Computed values

With r2SCAN, we obtain for PdAuZnGa (F-43m) a ħω_p of 8.42 eV, a square root of the mean-square Fermi velocity of 12.0 ×10⁵ m/s and a resistivity–mean free path product (ρλ) of 8.37 ×10⁻¹⁶ Ω m².
Calculations on MgAl3 (P6_3/mmc) with r2SCAN yield a ħω_p of 8.66 eV, a square root of the mean-square Fermi velocity of 11.6 ×10⁵ m/s, a resistivity–mean free path product (ρλ) of 7.97 ×10⁻¹⁶ Ω m², a smallest principal plasma frequency of 8.37 eV, a highest plasma frequency ω_p in any direction of 9.20 eV and a ρλ along the most favorable axis of 7.03 ×10⁻¹⁶ Ω m².
Calculations on Ba3Au4 (Cmcm) with r2SCAN yield a ħω_p of 2.85 eV, a square root of the mean-square Fermi velocity of 3.93 ×10⁵ m/s, a resistivity–mean free path product (ρλ) of 25.9 ×10⁻¹⁶ Ω m², a smallest principal plasma frequency of 2.76 eV, a highest plasma frequency ω_p in any direction of 3.01 eV and a ρλ along the most favorable axis of 22.4 ×10⁻¹⁶ Ω m².
Calculations on RuIr5Ga4 (P4/mmm) with r2SCAN yield a ħω_p of 5.46 eV, a square root of the mean-square Fermi velocity of 5.84 ×10⁵ m/s, a resistivity–mean free path product (ρλ) of 10.6 ×10⁻¹⁶ Ω m², a smallest principal plasma frequency of 5.37 eV, a highest plasma frequency ω_p in any direction of 5.50 eV and a ρλ along the most favorable axis of 10.6 ×10⁻¹⁶ Ω m².
Calculations on Sr6AgZn5 (Cmmm) with r2SCAN yield a ħω_p of 4.14 eV, a square root of the mean-square Fermi velocity of 5.41 ×10⁵ m/s, a resistivity–mean free path product (ρλ) of 17.4 ×10⁻¹⁶ Ω m², a smallest principal plasma frequency of 3.95 eV, a highest plasma frequency ω_p in any direction of 4.43 eV and a ρλ along the most favorable axis of 15.0 ×10⁻¹⁶ Ω m².
With r2SCAN, we obtain for Sc2MgTi (P4/mmm) a ħω_p of 1.90 eV, a square root of the mean-square Fermi velocity of 3.14 ×10⁵ m/s, a resistivity–mean free path product (ρλ) of 45.6 ×10⁻¹⁶ Ω m², a smallest principal plasma frequency of 1.52 eV, a highest plasma frequency ω_p in any direction of 2.07 eV and a ρλ along the most favorable axis of 40.5 ×10⁻¹⁶ Ω m².
With r2SCAN, we obtain for NbV8Mo3 (P3m1) a ħω_p of 3.16 eV, a square root of the mean-square Fermi velocity of 3.00 ×10⁵ m/s, a resistivity–mean free path product (ρλ) of 15.6 ×10⁻¹⁶ Ω m², a smallest principal plasma frequency of 2.54 eV, a highest plasma frequency ω_p in any direction of 3.44 eV and a ρλ along the most favorable axis of 13.8 ×10⁻¹⁶ Ω m².
Calculations on V6MnRh (Amm2) with r2SCAN yield a ħω_p of 4.06 eV, a square root of the mean-square Fermi velocity of 3.85 ×10⁵ m/s, a resistivity–mean free path product (ρλ) of 13.0 ×10⁻¹⁶ Ω m², a smallest principal plasma frequency of 3.59 eV, a highest plasma frequency ω_p in any direction of 4.40 eV and a ρλ along the most favorable axis of 11.7 ×10⁻¹⁶ Ω m².
Calculations on BaAgBi (P-6m2) with r2SCAN+rVV10 yield a ħω_p of 0.81 eV, a square root of the mean-square Fermi velocity of 6.22 ×10⁵ m/s, a resistivity–mean free path product (ρλ) of 540 ×10⁻¹⁶ Ω m², a smallest principal plasma frequency of 0.35 eV, a highest plasma frequency ω_p in any direction of 0.96 eV and a ρλ along the most favorable axis of 397 ×10⁻¹⁶ Ω m².
With r2SCAN, we obtain for Mg2Pd2Pt3 (C2/m) a ħω_p of 3.13 eV, a square root of the mean-square Fermi velocity of 2.78 ×10⁵ m/s, a resistivity–mean free path product (ρλ) of 17.9 ×10⁻¹⁶ Ω m², a smallest principal plasma frequency of 2.93 eV, a highest plasma frequency ω_p in any direction of 3.36 eV and a ρλ along the most favorable axis of 16.0 ×10⁻¹⁶ Ω m².
Calculations on ScAgAl2 (Pnma) with r2SCAN yield a ħω_p of 1.32 eV, a square root of the mean-square Fermi velocity of 3.26 ×10⁵ m/s, a resistivity–mean free path product (ρλ) of 99.6 ×10⁻¹⁶ Ω m², a smallest principal plasma frequency of 1.13 eV, a highest plasma frequency ω_p in any direction of 1.56 eV and a ρλ along the most favorable axis of 73.6 ×10⁻¹⁶ Ω m².
With r2SCAN, we obtain for BaNiIrAs2 (I-4m2) a ħω_p of 3.80 eV, a square root of the mean-square Fermi velocity of 4.33 ×10⁵ m/s, a resistivity–mean free path product (ρλ) of 16.1 ×10⁻¹⁶ Ω m², a smallest principal plasma frequency of 3.15 eV, a highest plasma frequency ω_p in any direction of 4.09 eV and a ρλ along the most favorable axis of 13.4 ×10⁻¹⁶ Ω m².